Simulation summary

1. P63/mmc BaAgSb(11-20) on P42/mnm GeO2(100): r2SCAN+rVV10 work of separation 0.745 J/m², minimum atom–atom distance between film and substrate 2.29 Å, dipole potential step across the interface -2.48 eV
2. (NO2)Zr6(SO4)5F15 in P1, no spin: r2SCAN formation enthalpy -2.56 eV atom⁻¹
3. Mn2Pd6B in P4/mmm: r2SCAN (remark: metallic, and in good metals electrons carry most of the heat) K/G 2.64, longitudinal elastic wave velocity (v_l) 4.97 km s⁻¹, transverse sound velocity 2.49 km s⁻¹, average acoustic velocity 2.80 km s⁻¹, characteristic Debye temperature Θ 342 K, lower limit of lattice thermal conductivity 0.93 W/mK
4. rhombohedral YOF in R-3m: r2SCAN+rVV10 magnetic moment 0.00 μB per atom
5. CePtZn in Pnma: r2SCAN saturation magnetisation μ_0M_s 0.19 T, spin polarisation at the Fermi level 50 %
6. diamond cubic Si in Fd-3m, #227, Ni_{Si} defect: r2SCAN with HSE06 band edges (remark: further charges may be stable) spectral width of the emission at T = 300 K (h⁺ capture, initial q = -1) 0.22 eV
7. SnGe3S2Te2 in Pm, #6, Se_{S} defect (5-fold site), 1/8 substitution: HSE06 calculated widest band gap in the vicinity of the Fermi level 0.720 eV, calculated E_LUMO − E_HOMO 0.720 eV
8. La2RhAl4Ge2 in I4/mmm: r2SCAN (remark: the magnetic order is undecided) highest magnetic moment on any atom 0.11 μB, saturation magnetisation μ_0M_s 0.04 T, abs(P(E_F)) 18 %
9. NdRuSi2 in P21/m, #11: r2SCAN (remark: metallic, and in good metals electrons carry most of the heat) electronic thermal conductivity from the Wiedemann–Franz law at 300 K 21 W/mK, K/G 2.00, longitudinal elastic wave velocity (v_l) 5.73 km s⁻¹, transverse sound velocity 3.14 km s⁻¹, average acoustic velocity 3.50 km s⁻¹, characteristic Debye temperature Θ 394 K, lower limit of lattice thermal conductivity 0.96 W/mK
10. SrMg3GeN4 in Cm, #8: r2SCAN r2SCAN gap without SOC 1.72 eV
11. YNi2SiP in I4mm: MACE-MPA-0 (machine-learned potential) volume 14.7 Å³ per atom
12. TaSn2S2Se4 in P3m1, neutral Ta vacancy, 36-atom cell, from the pure elements: PET-OMat-S (machine-learned potential) (remark: doubtful: it includes the strain energy of another functional's geometry) ΔE_f 2.87 eV
13. Li3AgLu4Se8 in P-3m1, #164: r2SCAN volume 22.6 Å³ per atom
14. CaLa4Pb2GeBi in C2/m, #12: r2SCAN formation enthalpy -0.93 eV atom⁻¹
15. AuGeP in C2: r2SCAN (remark: signs depend on the cell's orientation) SHG coefficient d23 -249 pm/V, SHG coefficient d16 89.7 pm/V, SHG coefficient d22 68.5 pm/V, SHG coefficient d14 12.2 pm/V
16. Na3Tm3TeSe8 in R-3m, #166: r2SCAN+rVV10 conduction-band effective mass parallel to the ab plane 0.29 mₑ, electron effective mass along the c axis 0.62 mₑ
17. SrLaO2(O2) in Cm, #8: r2SCAN (remark: without LO-TO splitting) highest optical phonon frequency at Γ 1158 cm^-1
18. Ga3P6N13 in R3m, #160: r2SCAN magnetic moment 0.00 μB per atom
19. MoSi2 (001) grown on Ru (0001): r2SCAN+rVV10 work of separation 4.84 J/m², minimum atom–atom distance between film and substrate 2.30 Å, ΔΦ (film relative to the substrate) -0.545 eV
20. La2Rh2Au in P4/mbm: r2SCAN interband ε_2 at 3 eV 13, interband ε_2 at 5 eV 8.9
21. Zr2O(AsO4)2 in C2/m, (001) surface, ending in ZrO3 over OAs, from the bulk band edges: r2SCAN surface ionisation energy 6.99 eV
22. C12H32N2O9 in C2, #5: r2SCAN+rVV10 elastic constant C11 47.4 GPa, elastic constant C12 17.7 GPa, elastic constant C13 9.6 GPa, elastic constant C22 40.2 GPa, elastic constant C23 7.8 GPa, elastic constant C33 16.4 GPa
23. InGa3PSb3 in Pmm2, #25: HISS calculated E_gap 1.15 eV
24. Fe3Co3Pt2Ni2 in P4mm, #99: EAM (force field) (remark: doubtful: it relaxed to a cell whose proportions differ from the given one's by over 8%) bulk modulus K 199 GPa
25. GaAl3P4 in P-43m, P on Al's site: HSE06 zero-phonon line for hole capture in charge state +1 1.36 eV, reorganization energy for hole capture by the q = +1 defect 0.27 eV, avg. phonon energy (h⁺ capture at q = +1) 41 meV, lower bound to the Huang-Rhys S factor for hole capture at a centre in charge state +1 6.7, classical activation energy for non-radiative capture of a hole by the defect with charge +1 1.06 eV, peak emission energy E_em for hole capture at charge +1 (if radiative) 1.08 eV
26. In2Ga3N3As2 in Cm, #8: PET-OMAD-S (machine-learned potential) (remark: without LO-TO splitting) highest optical phonon frequency at Γ 578 cm^-1
27. MgAg2Sn in P4/mmm, #123: r2SCAN electric field gradient V_zz at Sn -12.4 ×10²¹ V/m², electric field gradient asymmetry η at the tin nucleus 0.00
28. Sc2Se2S in Immm, #71: r2SCAN u_rms(S) along a at 298 K 0.076 Å, root mean square displacement (RMSD) of S along the crystallographic b axis at 298 K 0.132 Å, root-mean-square displacement of sulfur along the c axis at 298 K 0.085 Å
29. Mo12NiAl3 in Pmmm, #47: r2SCAN L* (CIELAB colour) 82, color coordinate a* 0.00, CIELAB yellow-blue coordinate b* 1, C* 1
30. cubic InP in F-43m, #216, N_{P}–P_{In} complex: HSE06 metastable (2+/1+) charge transition level above the VBM 0.79 eV, metastable (2+/1+) charge transition level below the CBM 0.56 eV, metastable (1+/0) charge transition level above the VBM 0.47 eV, metastable (1+/0) charge transition level below the CBM 0.88 eV
31. Zr5TaC2N4 in P-6m2, #187: PET-OMAD-S (machine-learned potential) lowest optical phonon frequency at Γ (imaginary shown as negative) 72.78 cm^-1
32. AgInSnSe4 in I-4, #82: r2SCAN+rVV10 volume 27.8 Å³ per atom